First-principles data

We ran r²SCAN on orthorhombic Hf3B4 (Immm) and found that its first moment of the normalized hafnium partial phonon density of states is 156 cm^-1 and its first moment of the normalized boron partial phonon density of states is 567 cm^-1.

When TiIrGa (P-62m) is calculated with PBEsol + SOC, the bulk resistivity at room temperature is 100.0 micro-ohm cm.

We ran r2SCAN+rVV10 on trigonal GdFeCl (P-3m1) and found that its magnetic moment per atom is 1.97 Bohr magnetons per atom.

When tetragonal ZrPd7 (I4/mmm) is calculated with r²SCAN, the Bader partial charge averaged over Zr sites is 1.84 e and the Bader partial charge averaged over Pd sites is -0.26 e.

When Zn2P2S6 (C2/m) is calculated with r2SCAN+D3, the theoretical minimum direct band gap is 2.85 eV.

When VPt3Se4Te4 (P3m1) (spins ferromagnetic) is calculated with r2SCAN+D3(BJ), the mean density of states in a window of roughly ±0.4 eV centred on EF is 0.398 states/eV per atom, the spin polarisation near the Fermi level is 40.90 % and the maximum atom-resolved spin moment is 1.869 μB.

When rhombohedral CoNi4(0001) surface (R-3m) (top layer Ni, then Ni and Co) is calculated with r²SCAN, the surface energy σ is 2.17 J/m^2.

We ran r2SCAN+rVV10 on tetragonal Fe2NiPdAl4 (P4/mmm) and found that its K0 is 155 GPa.

We ran r²SCAN on tetragonal Ti8Cu3Zn (P4/mmm) and found that its ΔHf is -0.13 eV/atom.

We ran PBEsol+DMFT on rhombohedral BiGa2FeO6 (R3) (on the lattice of BiIn2FeO6) and found that its maximum long-time d-shell magnetic moment in the paramagnetic phase is 4.741 μB and its largest instantaneous d-shell moment m_inst is 4.766 μB.

We ran r2SCAN+U on Ba2NiWO6 (Fm-3m) and found that its phonon free energy at 50 K is 58 meV/atom, its phonon free energy at 100 K is 56 meV/atom, its phonon free energy at 200 K is 45 meV/atom, its phonon free energy at 298 K is 25 meV/atom, its phonon free energy at 600 K is -73 meV/atom and its phonon free energy at 1000 K is -258 meV/atom.

We ran r²SCAN on orthorhombic Rh2PtSn2 (Cmc2_1) and found that its average interband dielectric loss factor ε″ over the 800–2500 nm band is 33.